Simulation summary

| crystal | symmetry | theory | result |
|---|---|---|---|
| CaSb2Te4 | R-3m | derived from perturbation theory for the dielectric response (r2SCAN) | largest principal refractive index 4.43; mean Born charge of Sb 5.30 e |
| tetragonal NaTlBa₂Te₄ | #121 | derived from perturbation theory for the dielectric response (r2SCAN) | largest principal refractive index 2.91; mean Born charge of Tl 2.97 e |